Calculated properties

Compound & Space group & Case & Theory & Remark & Result \\
\hline
PdCu3N (copper palladium nitride) & No. 221 & (110) slab, terminated by 2 Cu over PdCuN & r²SCAN & - & work function Φ 4.55 eV \\
Cu2NiMn3O8 & No. 166 & (10-11) slab, terminated by half a plane of Mn over Cu, from the bulk band edges & HSE & - & conduction band minimum below the vacuum level 3.05 eV \\
Sb2SeS2 & No. 62 & (010) slab, terminated by Sb2SeS2 over Sb2SeS2, from the bulk band edges & HSE & - & valence band maximum below the vacuum level 4.67 eV \\
PbCdF6 & No. 163 & - & r²SCAN & - & d_NN(Pb–F) 2.08 Å; d_NN(Cd–F) 2.22 Å \\
Y3Mg3RhPdCu & P-6 & - & r²SCAN & - & E_f -0.53 eV/atom \\
Ca3BiN(100) on top of GeAsSe(001) & - & - & r²SCAN+rVV10 with HSE06 band edges & - & VBO (Ca3BiN − GeAsSe) 1.49 eV \\
Sr2Zn6Si3 & No. 189 & - & r²SCAN & - & ratio of absorption cross-section to particle volume for a small sphere suspended in water at wavelengths of 400 to 700 nm 8.0 μm²/μm³; ratio of absorption cross-section to particle volume for a small sphere suspended in water at wavelengths of 700 to 1350 nm 4.4 μm²/μm³ \\
Y5Cu4Ga & No. 123 & - & optB88-vdW & doubtful: it includes the strain energy of another functional's geometry & E_f -0.34 eV/atom \\
tellurite (tellurium dioxide) & - & O 1s core electrons & HSE & - & E_B measured from E_VBM 527.83 eV \\
RbTlPb2Cl6 & No. 146 & - & HSE & - & frequency of the lowest Γ-point optical mode (negative values denote imaginary frequencies) 36.59 cm-1 \\
Sr3La3Zn2RuO12 & Cm & - & HSE & - & calculated VBM–CBM gap 1.91 eV \\
Sc6Ir5Al & No. 71 & - & r²SCAN & - & ε_1 at 633 nm -6.4; optical dielectric constant (imaginary part, 633 nm) 11 \\
Mg2Ag3Ge & No. 194 & - & r²SCAN & - & Ag 4d electron count per atom (filled states) 9.8; occupied Ag 4d band centre relative to E_F -5.48 eV; Ge 4s electron count per atom (filled states) 1.7; occupied Ge 4s band centre relative to E_F -8.84 eV; Ge 4p electron count per atom (filled states) 3.8; occupied Ge 4p band centre relative to E_F -3.35 eV \\
chalcopyrite copper aluminum sulfide & No. 122 & aluminum-on-sulfur antisite (Al_S) & r²SCAN with HSE06 band edges & - & number of unpaired electrons (q = +2) 1; number of unpaired electrons (q = +1) 0.00; number of unpaired electrons (q = 0) 1; number of unpaired electrons (q = -1) 0.00; number of unpaired electrons (q = -2) 1 \\
Sc4W2Ge3C3 & C2/c & - & r²SCAN & - & E_f -0.66 eV/atom \\
Fe2OsCl8 & No. 1 & - & HSE & - & calculated VBM–CBM gap 1.23 eV \\
Mo2AlB2 & No. 127 & - & r²SCAN & - & ratio of absorption cross-section to particle volume for a small sphere suspended in water at wavelengths of 400 to 700 nm 6.7 μm²/μm³; ratio of absorption cross-section to particle volume for a small sphere suspended in water at wavelengths of 700 to 1350 nm 5.0 μm²/μm³ \\
Ba2Ge5N8 & No. 31 & electrons as charge carriers & r²SCAN+SOC & - & maximum power factor divided by relaxation time at 900 K with a Seebeck coefficient magnitude of at least 100 μV/K 11 ×10¹⁰ W/(m K² s) \\
VNi6Cu & No. 187 & - & r²SCAN & - & ρλ product along the least favorable axis 20.3 ×10⁻¹⁶ Ω m² \\
Cs2SnF2I4 & No. 139 & - & r²SCAN & - & volumetric mass density 4.146 g/cm3; mean distance to the closest neighbouring atom 2.823 Å; lattice parameter a 8.292 Å; c-axis lattice parameter 10.84 Å; ⟨d_NN⟩ (Sn site, 2-fold coordination) 1.989 Å \\
G-phase Hf6Co16Si7 & - & - & r²SCAN & - & dω/dP of the highest-frequency phonon 3.9 cm-1/GPa; Grüneisen parameter γ_i of the highest-wavenumber mode 1.74; lowest mode Grüneisen parameter γ_i, excluding modes below 50 cm-1 1.3; K_0 206 GPa \\
Na3U2TiS6 & No. 12 & - & r²SCAN & - & mean Na Bader volume 9.2 Å3; mean U Bader volume 20.3 Å3; mean Ti Bader volume 11.5 Å3; mean S Bader volume 30.6 Å3 \\
La3Pd7B2 & R-3m & - & r²SCAN & - & E_f -0.67 eV/atom \\
Eu2Si2O7 (europium disilicate) & No. 62 & - & r²SCAN & - & E_f -3.16 eV/atom \\
Pd4CuSb & C2/m & - & r²SCAN & - & Sb quadrupolar coupling magnitude 66.0 MHz; frequency of the uppermost Sb NQR line 19.7 MHz \\
GaAl3N4 & Pmn21 & holes & r²SCAN+SOC & - & maximum power factor divided by relaxation time at 300 K with a Seebeck coefficient magnitude of at least 100 μV/K 9.7 ×10¹⁰ W/(m K² s) \\
HfSn2SiO8 & No. 71 & - & HSE & - & calculated VBM–CBM gap 4.03 eV \\
Tl6MgI2Br6 & No. 225 & - & r²SCAN+rVV10 shifted to the HSE06 gap & - & photon energy hν at the 10 per micron onset of direct absorption 3.83 eV; optical absorption coefficient for vertical transitions at a wavelength of 589 nm 0.00 per μm; ideal solar conversion efficiency of a 0.5 micron thick PV cell without phonon-assisted absorption 2.4 % \\
Tl2PbNiF6 & No. 59 & - & HSE & - & calculated smallest valence-to-conduction band separation at the same k-point 4.76 eV; calculated electronic band gap E_g with SOC included 4.43 eV \\
K3BiPu2O9 & No. 8 & - & HSE & - & calculated VBM–CBM gap 2.01 eV \\
SrCaZnS3 & Cmcm & - & HSE & - & calculated minimum vertical band gap 3.619 eV \\
Ho4PtCd & No. 216 & - & r²SCAN & - & E_f -0.70 eV/atom \\